Computed values

r2SCAN meta-GGA gives hcp Zn in P63/mmc a Drude plasma energy (mean over directions) of 9.318 eV, a Drude plasma energy (in the basal plane) of 8.572 eV, a Drude plasma energy (along c) of 10.65 eV, a resistivity times mean free path, ρλ (mean over directions) of 9.337 10⁻¹⁶ Ω m², a resistivity times mean free path, ρλ (in the basal plane) of 10.62 10⁻¹⁶ Ω m² and a resistivity times mean free path, ρλ (along c) of 7.524 10⁻¹⁶ Ω m². As measured, it has a plasma energy of 10 eV.